Simulation summary

Crystal & Space group & Method & Cell volume V (Z = 2) [Å³] \\
\hline
LuInOSe$_2$ & P4/nmm, no. 129 & r²SCAN & 206.5 \\